Task: estimate the r²SCAN+rVV10 result for AlCuGeSe4 in I-4, No. 82.
Answer: net magnetization 0.00 μB per atom

Q: What does revPBE give for hausmannite (Mn3O4) (remark: in its own antiferromagnetic order)?
A: The net magnetization is 0.00 μB per atom.
Measurements on it find a saturation moment per atom of 0.264 μB (body-centred tetragonal, 0 K).

Task: estimate the r²SCAN+U result for Sr2PuO4 in Pbam.
Answer: net magnetization 0.00 μB per atom

Task: estimate the r2SCAN result for Ti3SiN in Cmcm, No. 63.
Answer: net magnetization 0.00 μB per atom

Task: estimate the r2SCAN result for InSiAsO6 in P312, No. 149.
Answer: net magnetization 0.00 μB per atom

Task: estimate the LAK result for MgNaP in P4/nmm, No. 129.
Answer: net magnetization 0.00 μB per atom

Task: estimate the r²SCAN+rVV10 result for MnRbSbTe3 in P21/m, No. 11.
Answer: net magnetization 0.00 μB per atom

Q: What does r2SCAN give for TaTmSr2O6 in Imm2, No. 44 (remark: 4f moments left out)?
A: The net magnetization is 0.00 μB per atom.

Task: estimate the r2SCAN result for A15 W3Si in Pm-3n, No. 223.
Answer: net magnetization 0.00 μB per atom

Q: What does r2SCAN give for Ca2PtIrO6 in C2/m?
A: The net magnetization is 0.00 μB per atom.

Q: What does r2SCAN give for Al7Pt4Ca3 in Immm, No. 71?
A: The net magnetization is 0.00 μB per atom.

Q: What does r2SCAN give for Sc6HO in P-31c, No. 163 (remark: the magnetic order is undecided)?
A: The net magnetization is 0.00 μB per atom.